Crystal & Symmetry & Theory & Remark & Result \\
\hline
MoRu & Pmma & N12 & - & cell volume 57.79 Å³; number of formula units Z 2; volume per atom 14.45 Å³ \\
Co2B2O3Se3 & P1 & r2SCAN+rVV10 & - & cell volume 1191 Å³; number of atoms in the cell 80; volume per atom 14.89 Å³ \\
ZrTi$_4$Be$_5$ & #123 & r2SCAN+rVV10 & - & cell volume 131.2 Å³; number of formula units Z 1 \\
Sr$_2$AgZn & #38 & GGA-PBEsol & - & cell volume (8 atoms) 241.4 Å³ \\
Ga$_8$Te$_3$Se$_3$S$_2$ & #156 & PBE+D3(BJ) & - & cell volume 414.0 Å³; number of atoms in the cell 16 \\
PbGe$_3$Te$_4$ & #221 & r2SCAN+rVV10 & - & cell volume (Z = 1) 227.7 Å³ \\
NaAc$_2$OsO$_6$ & #14 & r²SCAN & - & cell volume (20 atoms) 281.6 Å³ \\
HfTaMn2 & P4/mmm & r²SCAN & - & cell volume (Z = 1) 59.20 Å³ \\
cubic BTO & #221 & r²SCAN & - & cell volume 63.70 Å³; number of atoms in the cell 5 \\
MgCd$_2$Be$_2$Te$_5$ & #119 & HISS & - & cell volume 582.4 Å³; number of formula units Z 2 \\
LiNb$_2$O$_4$N & #63 & r²SCAN & - & cell volume 401.0 Å³; number of formula units Z 4 \\
BaPdP$_2$ & #63 & GGA-PBEsol & - & cell volume 325.1 Å³; number of formula units Z 4 \\
SrPbHgO$_2$Cl$_2$ & #8 & r²SCAN & - & cell volume (Z = 2) 308.8 Å³ \\
HfSiC2 & P-4m2 & AM05 & - & cell volume (Z = 1) 52.09 Å³ \\
MnFe$_8$Ga$_7$Te$_8$O$_{48}$ & #5 & HSE & - & cell volume (Z = 2) 1518 Å³ \\
trigonal K$_3$NaCr$_2$O$_8$ & - & GGA-PBE & - & cell volume 233.8 Å³; number of atoms in the cell 14; volume per atom 16.70 Å³ \\
Ba$_2$ZnIn$_7$ & #99 & r2SCAN+rVV10 & - & cell volume 281.1 Å³; number of atoms in the cell 10; volume per atom 28.11 Å³ \\
Cu$_2$GaAsSe$_4$ & #82 & r²SCAN & - & cell volume (16 atoms) 370.3 Å³ \\
Tl$_4$CdI$_6$ & #128 & LAK & - & cell volume 915.0 Å³; number of formula units Z 2; volume per atom 41.59 Å³ \\
Ba$_3$CaTe$_2$Se$_2$ & #65 & GGA-PBEsol & - & cell volume 580.7 Å³; number of formula units Z 2 \\
CoNi$_2$B$_3$ & #63 & PET-OMat-S (machine-learned potential) & - & cell volume 190.7 Å³; number of formula units Z 4 \\
In3Al3SbP2As3 & P31m & GGA-PBE & - & cell volume (12 atoms) 315.9 Å³; volume per atom 26.33 Å³ \\
HfTi$_3$O$_8$ & #47 & GGA-PBEsol & - & cell volume 131.4 Å³; number of formula units Z 1 \\
Ti$_3$Mo$_2$Al & #123 & EAM (force field) & doubtful: it relaxed to a cell whose proportions differ from the given one's by over 8% & cell volume 101.2 Å³; number of atoms in the cell 6 \\